formula; space group; case; theory; result
ZnKCsI4; P21/m; -; r2SCAN+rVV10; "Zn–I nearest-neighbor distance 2.60 Å; K–I nearest-neighbor distance 3.50 Å; Cs–I nearest-neighbor distance 3.76 Å"
Ca2Ir; I4/mcm; (110) surface; r2SCAN meta-GGA; specific surface energy 0.77 J/m²
CuS2O7; P-1; -; vdW-DF2; maximum atom-resolved spin moment 0.675 μB
CaMn3V4O12; Im-3; -; r2SCAN meta-GGA; net magnetic moment μ 0.95 μB/atom
triclinic potassium gadolinium double molybdate; -; -; r2SCAN meta-GGA; bulk modulus B 52 GPa
Nb2Sr3O8; R-3m; -; r2SCAN meta-GGA; heat of formation -3.14 eV per atom
Bi2Ge2S5; Pnma; -; r2SCAN+rVV10; "energy of the next band above the CBM at the same k-point, relative to the CBM 0.00 eV; minimum splitting between the top two valence bands near the VBM 0.00 eV; lowest hole effective mass in any crystal direction 0.76 mₑ; m_h* along the heaviest direction 1.77 mₑ; depth of the highest opposite-spin valence state below the valence band maximum 0.00 eV; energy separation between the highest and second-highest valence bands at the VBM k-point 0.04 eV"
HfLa2O5; Pnma; (210) face, terminated by 3 O over 2 O, from the bulk band edges; r2SCAN meta-GGA; E_vac − E_VBM 6.14 eV